First-principles data

Compound & Space group & Case & Functional & Result \\
\hline
MgSr$_{2}$BaSi$_{2}$O$_{8}$ & P$\bar{3}$m1 & T = 300 K & r2SCAN & κ$_{ph}$ 2.8 W/(m·K); isotope-pure lattice thermal conductivity (LTC) 2.9 W/(m·K); polycrystalline lattice thermal conductivity (100 nm grain size) 2.4 W/(m·K); lattice thermal diffusivity (D$_{lat}$) 1.2 mm²/s; volumetric heat capacity at constant volume 2.33 MJ/(m³ K); heat-capacity-weighted anharmonic linewidth-to-frequency ratio in percent 2.9 \\
ScMgNO & P4/mmm & at p = 7.5 GPa & LDA & mean atomic volume 9.8 Å³/atom \\